Simulation summary

Ti₄SnPN₂ (P6̄m2) was studied in AM05, where its volume of the unit cell (Z = 1) equals 103.5 Å³ and its volume per atom equals 12.93 Å³.
CdPbP₂ (I4̄2d) was studied in PBEsol, where its unit cell volume equals 424.7 Å³ and its number of atoms in the cell equals 16.
Ba₂CoWO₆ (Fm3̄m) was studied in r2SCAN+U, where its conventional cell volume equals 536.4 Å³ and its number of formula units Z equals 4.
Ag₇Te₃S (Cm) was studied in r²SCAN, where its volume of the unit cell (Z = 2) equals 533.5 Å³.
Within LDA, NbAu₃ (P4/nmm) is found to have a unit cell volume of 135.4 Å³ and a number of atoms in the cell of 8.
lead metastannate (R3̄) was studied in r²SCAN, where its volume of the conventional unit cell (hexagonal axes, Z = 6) equals 522.4 Å³.
Within PBE, KZr₂Se₄ (P2/m) is found to have a cell volume V (7 atoms) of 204.3 Å³ and a volume per atom of 29.19 Å³.
MnAl3N4 (P-4m2) was studied in r²SCAN, where its conventional cell volume equals 85.60 Å³, its number of formula units Z equals 1 and its volume per atom equals 10.70 Å³.
Within r²SCAN, CaLa3Te4 (Pm-3m) is found to have a volume of the unit cell of 271.0 Å³ and a number of formula units Z of 1.
Be₂Os(CN)₆ (P1) was studied in r2SCAN+rVV10, where its volume of the unit cell equals 191.1 Å³, its number of atoms in the cell equals 15 and its volume per atom equals 12.74 Å³.
Within PBE, Pb₂SSe (R3m) is found to have a cell volume V (hexagonal axes) of 465.1 Å³ and a number of formula units Z of 3.
Within optB86b-vdW, Mo₃S₃Br (R3̄) is found to have a unit cell volume (hexagonal axes) of 814.8 Å³, a number of atoms in the cell of 42 and a volume per atom of 19.40 Å³.